Calculated properties

1. KPdO<sub>6</sub>Br in P312, #149: DFT (LDA) unit cell volume 123.5 Å³, number of atoms in the cell 9